SrRuO3 (I4/mcm) by PBEsol+DMFT → largest lasting moment of a d shell in the paramagnet 1.197 μB, largest instantaneous moment of a d shell 1.843 μB